DFT results

According to PBEsol against the same structure relaxed again, orthorhombic YNiSi in Pnma (compare: structure) has a ΔE (PBEsol) with respect to the trial's reported lower-lying structure of -23 meV atom⁻¹.

According to mBEEF, orthorhombic Ba2AlAu in Amm2 has a ΔH_f of -0.55 eV/atom.

At the r2SCAN0 level, rhombohedral LuInS2 in R3m shows a calculated minimum direct band gap of 3.390 eV.

According to DFT (r2SCAN), hexagonal MgMoN2 in P63/mmc has a density ρ of 6.39 g cm⁻³, an energy above the convex hull of competing phases of -222 meV atom⁻¹ and an E_coh per atom of 5.30 eV/atom.

At the r2SCAN+rVV10, corrected for spin-orbit coupling level, monoclinic lead chromate (PbCrO4) in P21/c shows a ΔH_f of -1.74 eV/atom. Measurements on it find a formation enthalpy of -930.9 kJ/mol (298.15 K).

At the DFT (r2SCAN) level, Ir-193 Moessbauer spectrometry of tetragonal NiIr3 in I4/mmm shows an average Mössbauer isomer shift (IS) referenced to iridium metal of 0.31 mm/s.

At the r2SCAN+rVV10 level, a Cu(001)/LiYF4(112) stack (remark: this method failed a lab check: a work of adhesion's change between two substrates) shows a work of separation W_sep of 0.490 J/m2, a metal–substrate work of adhesion W_a (not exceeding 2σ_metal) of 0.492 J/m2 and a wetting angle of 139 degrees.

According to r2SCAN+rVV10, triclinic NbRuWTe6 in P-1 has a ΔH_f of -0.34 eV/atom.

According to HSEsol, orthorhombic Hf2PdSi2 in Immm (1.5 GPa) has a min. optical phonon freq. at Γ (imag. as negative) of 125.2 cm⁻¹.

According to DFT (r2SCAN), monoclinic AgPdF4 in C2/m has a net magnetic moment μ of 0.00 Bohr magnetons per atom.

According to rev-vdW-DF2, tetragonal carbon ditelluride (CTe2) in P42/mnm has a calculated band gap E_g of 0.52 eV.

At the r2SCAN+U level, monoclinic BaFeF5 in P21/c shows an rms displacement of Ba along the a axis at 298 K of 0.100 angstrom, a r.m.s. amplitude of vibration of barium parallel to the b axis at 298 K of 0.103 angstrom, a root-mean-square displacement of barium along the c axis at 298 K of 0.093 angstrom, an rms displacement of Fe along the a axis at 298 K of 0.086 angstrom, a r.m.s. amplitude of vibration of iron parallel to the b axis at 298 K of 0.098 angstrom and a root-mean-square displacement of iron along the c axis at 298 K of 0.083 angstrom.

At the Stillinger-Weber (force field) level, monoclinic Hg4S3Te in Cm (remark: without LO-TO splitting) shows a highest-frequency Γ mode without LO–TO splitting of 340 cm⁻¹.

According to r2SCAN+rVV10, C26H38CuN4O8 in P1 has a B/G ratio of 2.75, a v_l of 3.78 km s⁻¹, a shear wave velocity of 1.87 km s⁻¹, a v_m of 2.10 km s⁻¹, a θ_D of 302 K and a minimum lattice thermal conductivity of 0.98 W/(m K).

According to r2SCANh, orthorhombic antiperovskite Ca3AsN has a calculated direct band gap of 1.79 eV, a calculated energy gap including spin-orbit interaction of 1.76 eV, a density ρ of 3.26 g cm⁻³ and an energy above the convex hull of competing phases of -136 meV atom⁻¹.

At the hybrid DFT (HSE06) level, CsRb2Ga3F12 in R-3m shows a calculated band gap E_g of 7.60 eV.